{"compound": "SnCaN2", "space_group": "I-42d, tetragonal", "method": "r²SCAN shifted to the HSE06 gap", "long-wavelength refractive index": 2.34, "optical dielectric constant": 5.45, "real refractive index (589 nm)": 2.49, "static electronic birefringence": 0.048, "Δn(589 nm)": 0.042, "photon energy at which the direct absorption coefficient reaches 1 μm⁻¹ [eV]": 2.36}
{"compound": "Sc4La", "space_group": "I4/mmm, tetragonal", "system": "ε_[001] = +1.2%, uniaxial", "method": "SevenNet-l3i5 (machine-learned potential)", "lowest optical phonon frequency at Γ (imaginary shown as negative) [cm^-1]": 59.83}